{"formula": "Sc2HfTe4", "sg": "C2/m", "xc": "r2SCAN+rVV10", "energy above hull [meV/atom]": 24, "cohesive energy [eV/atom]": 4.83, "states at Fermi level [per eV per atom]": 0.23, "unenhanced Sommerfeld coefficient [mJ/(mol K²)]": 3.78, "density [g/cm³]": 6.64, "formation energy with spin-orbit coupling [eV/atom]": -1.233}
{"formula": "As3Ca2InPd4", "sg": "P-4m2, No. 115", "xc": "r2SCAN meta-GGA", "energy above hull [meV/atom]": 80, "cohesive energy [eV/atom]": 3.93, "states at Fermi level [per eV per atom]": 0.49, "unenhanced Sommerfeld coefficient [mJ/(mol K²)]": 11.6, "density [g/cm³]": 7.18}
{"formula": "AlMoNi6", "sg": "P4/mmm, No. 123", "xc": "r2SCAN meta-GGA", "energy above hull [meV/atom]": 24, "cohesive energy [eV/atom]": 4.86, "states at Fermi level [per eV per atom]": 0.81, "unenhanced Sommerfeld coefficient [mJ/(mol K²)]": 15.20, "density [g/cm³]": 8.75}
{"formula": "Nb5Cu", "sg": "P4/mmm", "xc": "r2SCAN meta-GGA", "energy above hull [meV/atom]": 50, "cohesive energy [eV/atom]": 5.96, "states at Fermi level [per eV per atom]": 1.01, "unenhanced Sommerfeld coefficient [mJ/(mol K²)]": 14.28, "density [g/cm³]": 8.61}